First-principles data

AuRu₂Y₃ (space group P4/mmm) (+1.5% [100] uniaxial strain) was studied in r²SCAN, where its lattice parameter c equals 10.37 angstrom, its mass density equals 8.865 g/cm^3, its mean nearest-neighbour (NN) spacing equals 2.960 angstrom, its d_min(Y–first shell) equals 2.918 angstrom, its longest Y bond length in the first coordination shell equals 3.490 angstrom and its mean transverse normal strain equals -0.497 %.
Within r²SCAN, T′-lanthanum copper oxide (space group I4/mmm) (+1.6% biaxial strain parallel to (100)) is found to have a lattice parameter c of 12.80 angstrom, a mass density of 6.587 g/cm^3, a mean nearest-neighbour (NN) spacing of 2.208 angstrom, a d_min(O–first shell) of 1.969 angstrom, a longest O bond length in the first coordination shell of 2.388 angstrom and a strain along the (100) plane normal of -1.378 %. Experiment gives unstrained La2CuO4 (Cmce) a density of 7.03 g/cm³ (single crystal, annealed in N2). Experiment gives unstrained La2CuO4 (tetragonal K2NiF4 type, I4/mmm) a = 3.778, c = 13.093 Å.
In2ZrF6 (space group C2/m) (-1% uniaxial strain along [100]) was studied in r²SCAN (remark: doubtful: the cell may not be fully relaxed), where its lattice parameter c equals 7.162 angstrom, its mass density equals 4.159 g/cm^3 and its mean transverse normal strain equals 0.368 %.
Within r²SCAN, NaCdPO4 (space group I-4) (+1.5% biaxial strain in the (100) plane) is found to have a lattice parameter c of 7.739 angstrom, a mass density of 3.501 g/cm^3, a mean nearest-neighbour (NN) spacing of 1.744 angstrom, a d_min(Na–first shell) of 2.297 angstrom, a longest Na bond length in the first coordination shell of 2.312 angstrom and a strain along the (100) plane normal of -1.652 %.
Within HSE, AgBC4PN3 (space group R3m) (-2.4% uniaxial strain along [11-20]) is found to have a lattice parameter c of 10.91 angstrom, a mass density of 1.917 g/cm^3, a mean nearest-neighbour (NN) spacing of 1.379 angstrom, a d_min(N–first shell) of 1.151 angstrom, a longest N bond length in the first coordination shell of 1.151 angstrom and a mean transverse normal strain of 0.950 %.
AuTiZr₂ (space group P4/mmm) (-0.8% biaxial strain parallel to (100)) was studied in r²SCAN, where its lattice parameter c equals 8.016 angstrom, its mass density equals 8.923 g/cm^3, its mean nearest-neighbour (NN) spacing equals 2.991 angstrom, its d_min(Au–first shell) equals 2.986 angstrom, its longest Au bond length in the first coordination shell equals 3.175 angstrom and its strain along the (100) plane normal equals 0.783 %.
GaBNAs (space group P-6m2) (at 1 GPa) was studied in r2SCAN+D3(BJ) (remark: doubtful: two programs disagree under rev-vdW-DF2), where its lattice parameter c equals 6.714 angstrom.
Al₇P₄As₂Sb (space group R3m) was studied in r²SCAN (remark: doubtful: two programs disagree under PBEsol), where its lattice parameter c equals 68.44 angstrom.